Calculations on TiNbN2 (space group P4/mmm) with rev-vdW-DF2 yield a cell volume of 41.09 Å³ and a number of formula units Z of 1. With r2SCAN, we obtain for Sc5S7 (space group P-1, no. 2) a volume of the conventional unit cell (Z = 1) of 246.6 Å³. Calculations on Al5As2P3 (space group R3m, no. 160) with HSE06 yield a cell volume V (hexagonal axes) of 643.7 Å³, a number of formula units Z of 3 and a volume per atom of 21.46 Å³. With r²SCAN+rVV10, we obtain for LiSr2Rh (space group R3m, no. 160) a unit-cell volume (hexagonal axes, 12 atoms) of 373.1 Å³. Calculations on Ga2PAs (space group P4/mmm) with LDA yield a unit cell volume (4 atoms) of 69.37 Å³. With SevenNet-0 (machine-learned potential), we obtain for In6S2OSe6 (space group Imm2, no. 44) a cell volume V (30 atoms) of 887.4 Å³. Calculations on Zr3US4Se4 (space group Pm, no. 6) with MACE-MPA-0 (machine-learned potential) yield a conventional cell volume (12 atoms) of 236.3 Å³. With HSE06, we obtain for M-type LuTaO4 (space group C2/c) a unit cell volume (24 atoms) of 285.4 Å³. Calculations on Na3GaH6 (space group Fm-3m) with HSE06 yield a volume of the unit cell of 469.6 Å³ and a number of atoms in the cell of 40. With PBEsol, we obtain for HfV3O8 (space group P-4m2, no. 115) a cell volume V of 115.3 Å³ and a number of formula units Z of 1. With PBEsol, we obtain for PrFe2Ge2 (space group I4/mmm, no. 139) a cell volume of 158.6 Å³, a number of formula units Z of 2 and a volume per atom of 15.86 Å³. With HSE06, we obtain for CsNaZnS2 (space group C2/c, no. 15) a volume of the conventional unit cell of 534.2 Å³, a number of atoms in the cell of 20 and a volume per atom of 26.71 Å³. With r²SCAN+rVV10, we obtain for HfSe2 (space group R-3m, no. 166) a unit cell volume (hexagonal axes, Z = 3) of 249.7 Å³ and a volume per atom of 27.74 Å³. With r2SCAN, we obtain for YZr5P6 (space group C2/m, no. 12) a cell volume (Z = 2) of 458.6 Å³ and a volume per atom of 19.11 Å³. With LDA, we obtain for Ti2GaN (space group R-3m, no. 166) a conventional cell volume (hexagonal axes, Z = 3) of 148.4 Å³. With r2SCAN, we obtain for IrGeSe (space group P21, no. 4) a unit cell volume of 216.5 Å³, a number of formula units Z of 4 and a volume per atom of 18.05 Å³. Calculations on NaMnFeAs2 (space group Cmme) with PBEsol yield a cell volume V (20 atoms) of 342.2 Å³ and a volume per atom of 17.11 Å³. With AM05, we obtain for LuAuGe (space group P63mc, no. 186) a conventional cell volume of 117.4 Å³, a number of formula units Z of 2 and a volume per atom of 19.57 Å³. With PBE, we obtain for PbS (space group Cmcm, no. 63) a unit cell volume (Z = 4) of 220.4 Å³. Calculations on Mo6GaSi (space group Pm-3, no. 200) with r2SCAN yield a volume of the conventional unit cell of 118.5 Å³, a number of atoms in the cell of 8 and a volume per atom of 14.81 Å³. Calculations on Ac2NpN2Te2 (space group C2/m, no. 12) with r²SCAN+rVV10 yield a unit cell volume of 368.9 Å³, a number of formula units Z of 2 and a volume per atom of 26.35 Å³. Calculations on NaLiSe (space group F-43m, no. 216) with PET-OMat-S (machine-learned potential) yield a unit cell volume (12 atoms) of 273.4 Å³. Calculations on VCuO4 (space group Imma, no. 74) with PBE yield a unit cell volume of 284.2 Å³ and a number of formula units Z of 4. Calculations on Cu12AlSn3 (space group P-6m2, no. 187) with PBEsol yield a unit cell volume (Z = 1) of 215.3 Å³ and a volume per atom of 13.46 Å³. With r2SCAN, we obtain for Mg2ScVO6 (space group R3) a cell volume V (hexagonal axes) of 311.8 Å³ and a number of atoms in the cell of 30. Calculations on In2PSb (space group P-3m1, no. 164) with PET-OMat-S (machine-learned potential) yield a unit-cell volume of 300.0 Å³, a number of atoms in the cell of 12 and a volume per atom of 25.00 Å³. With HSE06+D3, we obtain for TaOAt2 (space group C2/m, no. 12) a conventional cell volume of 432.3 Å³, a number of atoms in the cell of 16 and a volume per atom of 27.02 Å³. Calculations on HfTi2CN (space group Imm2, no. 44) with r²SCAN-L yield a volume of the unit cell of 127.4 Å³ and a number of formula units Z of 2. With r2SCAN, we obtain for MoRh3 (space group Pm-3m) a unit-cell volume (Z = 1) of 56.16 Å³ and a volume per atom of 14.04 Å³. With r2SCAN, we obtain for RhPS (space group P213, no. 198) a unit cell volume of 181.8 Å³ and a number of atoms in the cell of 12. With PET-OMat-S (machine-learned potential), we obtain for Fe5Ni6Ga (space group C2/m) a conventional cell volume of 273.3 Å³, a number of formula units Z of 2 and a volume per atom of 11.39 Å³. With SevenNet-l3i5 (machine-learned potential), we obtain for YAl3N4 (space group Cmmm, no. 65) a unit-cell volume (16 atoms) of 160.1 Å³.